Calculations on hexagonal Al₃TiZr₂ [P6₃/mmc, hexagonal] with r2SCAN meta-GGA yield an unscreened free-electron (Drude) plasma energy of 2.29 eV, a minimum Drude plasma frequency over polarization directions of 1.99 eV, a lowest-energy plasmon of 16.35 eV, a solar-weighted absorptance of an optically thick sample of 43 %, a visible light transmittance of a 10 nm film of 23 % and a spectral extent of optical hyperbolicity of 0.00 eV.

With r2SCAN meta-GGA, we obtain for hexagonal Zn₃MgO₄ [P6₃mc, hexagonal] a formation enthalpy of -1.95 eV/atom.

Calculations on Tl3Mn2Br2Cl5 [I4/mmm] with r2SCAN+U+rVV10 yield a hull distance of 9 meV atom⁻¹, a theoretical density of 5.39 g/cm3 and a ΔHf (incl. SOC) of -1.291 eV/atom.

Measurements on Ga2Se3 (α, sphalerite, F-43m) find a smallest direct gap of 2.1 eV. Calculations on hexagonal digallium triselenide [P6₁, hexagonal] with GW (G₀W₀@r2SCAN) yield a theoretical smallest direct gap of 2.277 eV.

Calculations on trigonal GaHgTeI [P3m1, trigonal] with mBEEF (remark: doubtful: it includes the strain energy of another functional's geometry) yield a formation enthalpy of -0.39 eV/atom.

Calculations on TlZn2F5 [Cmcm] with r2SCAN meta-GGA yield an effective mass of electrons of 0.82 mₑ.

With r2SCAN meta-GGA, we obtain for monoclinic HfLiNaO₃ [C2/c, monoclinic] a formation enthalpy of -2.90 eV/atom.

With r2SCAN meta-GGA, we obtain for monoclinic IrNi₃B₂ [C2/m, monoclinic] (remark: metallic, and in good metals electrons carry most of the heat) a Pugh's ratio B/G of 3.43, a longitudinal sound velocity of 5.54 km s⁻¹, a vt of 2.54 km s⁻¹, an average speed of sound of 2.86 km s⁻¹, a Debye temperature of 395 K and a minimal lattice thermal conductivity (k_min) of 1.3 W m-1 K-1.

Calculations on amorphous FeNiB (atomic ratio Fe:Ni:B = 65:19:16) with r2SCAN meta-GGA (remark: a learned potential made the glass; this method failed its lab check) yield a lattice thermal conductivity κL at room temperature of 0.93 W m-1 K-1.

With r2SCAN+rVV10, we obtain for RbTlPaCl6 [P-31c] a hull distance of 43 meV atom⁻¹, a cohesion energy of 4.05 eV/atom, a theoretical density of 3.91 g/cm3 and a ΔHf (incl. SOC) of -2.041 eV/atom.

With r2SCAN+rVV10 with HSE06 band edges, we obtain for a Pm3̄m Ti₃AlN(110)/Pnma lanthanum rhodate (001) stack (remark: this method failed a lab check: a barrier's change between two metals on one substrate) a Schottky barrier Φn of 1.15 eV and a Schottky barrier Φp of 0.99 eV.

With DFT (PBEsol), we obtain for rhombohedral Mg₂SeTe [R3̄m, rhombohedral] (uniaxial strain ∥ [11̄00]: +1%, transverse dimensions constant) a softest optical mode frequency at q = 0 (negative if unstable) of 73.96 1/cm.

With r2SCAN meta-GGA, we obtain for monoclinic Ti₃Sr₂O₈ [C2/m, monoclinic] a formation enthalpy of -3.38 eV/atom.

Calculations on hexagonal In₃Pd₂Hf₃ [P6̄2m, hexagonal] with r2SCAN meta-GGA (remark: metallic, and in good metals electrons carry most of the heat) yield a Pugh's ratio B/G of 2.51, a longitudinal sound velocity of 4.11 km s⁻¹, a vt of 2.10 km s⁻¹, an average speed of sound of 2.35 km s⁻¹, a Debye temperature of 258 K and a minimal lattice thermal conductivity (k_min) of 0.63 W m-1 K-1.

With r2SCAN+rVV10, we obtain for triclinic C₁₃H₁₄N₂O₂ [P1̄, triclinic] a mean atomic volume of 9.2 A^3/atom.

Calculations on PdAgAuAl [P4mm] with r2SCAN meta-GGA yield a density of electronic states at εF of 0.28 per eV per atom.